First-principles data

[r²SCAN] ThSiO4 (space group I41/amd): unit cell volume = 323.8 Å³, number of atoms in the cell = 24, volume per atom = 13.49 Å³
[rVV10] TaMo3Se2S4Te2 (space group Cm, no. 8): unit cell volume (Z = 2) = 521.0 Å³
[r²SCAN] W2Ru5Ir (space group Amm2, no. 38): unit cell volume = 225.6 Å³, number of atoms in the cell = 16
[r²SCAN] B32 lithium aluminide: unit cell volume = 255.2 Å³, number of formula units Z = 8, volume per atom = 15.95 Å³
[r²SCAN] NaSrPbNbO6 (space group F-43m, no. 216): unit cell volume (40 atoms) = 549.3 Å³
[GFN1-xTB (tight binding)] SnSi3Ge6 (space group Cm, no. 8): unit cell volume (20 atoms) = 485.4 Å³
[r²SCAN] HfFeAuSi2 (space group I-4m2, no. 119): unit-cell volume (Z = 2) = 148.5 Å³
[HSE06] Na2H4InO4Cl (space group P4/nmm, no. 129): volume of the conventional unit cell = 322.6 Å³, number of formula units Z = 2
[PBEsol] Hg2Zr4N3 (space group R-3m, no. 166): unit cell volume (hexagonal axes) = 416.1 Å³, number of formula units Z = 3
[r²SCAN] Sc2MgNi2 (space group Immm, no. 71): volume of the unit cell (10 atoms) = 169.4 Å³
[SevenNet-l3i5 (machine-learned potential)] Ba3TiNb2O9 (space group P-3m1, no. 164): conventional cell volume = 209.4 Å³, number of formula units Z = 1
[r2SCAN+D3(BJ)] Y5PtTe4 (space group I4/mmm, no. 139): cell volume V = 558.1 Å³, number of atoms in the cell = 20
[PBE] Cd2P3I (space group C2/c): unit cell volume = 593.7 Å³, number of formula units Z = 4, volume per atom = 24.74 Å³
[MS2] B5PBi2Sb2 (space group Imm2): unit cell volume (Z = 2) = 348.8 Å³, volume per atom = 17.44 Å³
[PET-OMat-S+D3(BJ) (machine-learned potential)] GeSiP2 (space group P3m1, no. 156): unit cell volume = 91.25 Å³, number of atoms in the cell = 4
[PBE] Ta2GeC (space group Immm, no. 71): unit cell volume = 122.1 Å³, number of formula units Z = 2, volume per atom = 15.27 Å³
[r²SCAN] Ti5AlGeSi8 (space group P-1): unit cell volume = 431.4 Å³, number of formula units Z = 2
[SevenNet-0 (machine-learned potential)] CaRhCoSnSi (space group Imm2): conventional cell volume = 187.3 Å³, number of formula units Z = 2
[PBE] YbAuSn (space group P-62m): cell volume V = 214.9 Å³, number of formula units Z = 3, volume per atom = 23.88 Å³
[r²SCAN] Ca3Ni3Ga (space group Cmcm): cell volume (28 atoms) = 555.0 Å³
[r2SCAN+D4] GaMo4S8 (space group F-43m, no. 216): unit-cell volume (52 atoms) = 926.6 Å³, volume per atom = 17.82 Å³
[r²SCAN] Au4In2SnBi (space group Fmmm, no. 69): unit cell volume (Z = 4) = 756.2 Å³
[r²SCAN] molybdenum disulfide (MoS2) (space group P6_3/mmc, no. 194): volume of the unit cell (Z = 2) = 114.1 Å³
[GFN1-xTB (tight binding)] InGa5PAs5 (space group P3m1, no. 156): unit cell volume (Z = 1) = 286.6 Å³